DFT results

compound, space group, theory, unit cell volume (hexagonal axes) [Å³], number of atoms in the cell, volume per atom [Å³]
CaGe2S2, "R-3m, No. 166", r2SCAN+rVV10, 360.3, 15, 24.02